First-principles data

[PET-OMAD, harmonic (on a structure that the potential relaxed and DFT didn't)] Sr2ZnAlGe2 (P-6m2): first phononic band gap edge ratio from a machine-learned interatomic potential (upper/lower, 1 when there is no gap) = 1.34, MLIP zero-point energy E_ZPE = 28.1 meV atom⁻¹, vibrational entropy at 298 K from a machine-learning potential = 217.8 J/(mol K), MLIP harmonic C_V(298 K) = 141.6 J/(mol K)
[a learned potential, harmonic, on a structure that the potential relaxed and DFT didn't] Hf3Pt3Sb4 (I-43d), element: Sb: first phononic band gap edge ratio from a machine-learned interatomic potential (upper/lower, 1 when there is no gap) = 1, MLIP zero-point energy E_ZPE = 23.8 meV atom⁻¹, vibrational entropy at 298 K from a machine-learning potential = 395 J/(mol K), Sb-projected average phonon frequency ⟨ω⟩ (ML potential) = 150 cm⁻¹, MLIP-predicted per-axis RMS thermal displacement of Sb atoms at 298 K = 0.070 Å
[a learned potential, harmonic, on a structure that the potential relaxed and DFT didn't] SrS3O10 (P1): first phononic band gap edge ratio from a machine-learned interatomic potential (upper/lower, 1 when there is no gap) = 1.1, MLIP zero-point energy E_ZPE = 98.6 meV atom⁻¹, vibrational entropy at 298 K from a machine-learning potential = 272 J/(mol K)
[a learned potential, harmonic, on a structure that the potential relaxed and DFT didn't] CsVWO6 (P1): first phononic band gap edge ratio from a machine-learned interatomic potential (upper/lower, 1 when there is no gap) = 1.1, MLIP zero-point energy E_ZPE = 69.5 meV atom⁻¹, vibrational entropy at 298 K from a machine-learning potential = 200.7 J/(mol K)
[a learned potential, harmonic, on a structure that the potential relaxed and DFT didn't] LaRu4Ge4 (P4/mmm), element: Ge: first phononic band gap edge ratio from a machine-learned interatomic potential (upper/lower, 1 when there is no gap) = 1, MLIP zero-point energy E_ZPE = 31.7 meV atom⁻¹, vibrational entropy at 298 K from a machine-learning potential = 290.7 J/(mol K), Ge-projected average phonon frequency ⟨ω⟩ (ML potential) = 193 cm⁻¹, MLIP-predicted per-axis RMS thermal displacement of Ge atoms at 298 K = 0.065 Å
[a learned potential, harmonic, on a structure that the potential relaxed and DFT didn't] KNa2B3O6 (C2/c), element: Na: first phononic band gap edge ratio from a machine-learned interatomic potential (upper/lower, 1 when there is no gap) = 1.27, MLIP zero-point energy E_ZPE = 97.4 meV atom⁻¹, vibrational entropy at 298 K from a machine-learning potential = 232 J/(mol K), Na-projected average phonon frequency ⟨ω⟩ (ML potential) = 157 cm⁻¹
[PET-MAD, harmonic, on a structure that the potential relaxed and DFT didn't] TcRhGeAs (P21/m): first phononic band gap edge ratio from a machine-learned interatomic potential (upper/lower, 1 when there is no gap) = 1.03, MLIP zero-point energy E_ZPE = 32.8 meV atom⁻¹, vibrational entropy at 298 K from a machine-learning potential = 126.8 J/(mol K)
[PET-OMAD, harmonic (on a structure that the potential relaxed and DFT didn't)] Na2Tl (P-3m1): first phononic band gap edge ratio from a machine-learned interatomic potential (upper/lower, 1 when there is no gap) = 1, MLIP zero-point energy E_ZPE = 17.3 meV atom⁻¹, vibrational entropy at 298 K from a machine-learning potential = 149.4 J/(mol K), MLIP harmonic C_V(298 K) = 73.2 J/(mol K)